{"compound": "trigonal CaSnWO6 (calcium tin tungsten oxide)", "space_group": "P-31c, No. 163", "system": "at 600 kelvin", "method": "DFT-r2SCAN", "upper cut-off frequency enclosing 50% of the integrated spectral thermal conductivity κ(ω) [cm^-1]": 55, "upper cut-off frequency enclosing 90% of the integrated spectral thermal conductivity κ(ω) [cm^-1]": 193}
{"compound": "rhombohedral ordered In0.5Ga0.5As0.25Sb0.75", "space_group": "R-3m, No. 166", "method": "HSE12s", "average volume per atom [Å³/atom]": 24.5}
{"compound": "monoclinic Pr2Ta2O7Cl2", "space_group": "C2/m, No. 12", "system": "at 600 kelvin", "method": "DFT-r2SCAN", "median heat-carrier speed in the least thermally conductive direction [km/s]": 1.9, "median phonon lifetime (heat-carrying modes, minimum-κ direction) [ps]": 6.7}
{"compound": "willemite (Zn2SiO4)", "method": "DFT-r2SCAN", "shear modulus [GPa]": 35.8, "elastic modulus [GPa]": 98.7, "Poisson ratio": 0.38, "mass density [g cm⁻³]": 4.26, "hydrostatic bulk modulus [GPa]": 137, "A^U": 0.63, "expt.": "density 4 g/cm³ (willemite, specific gravity of mineral)"}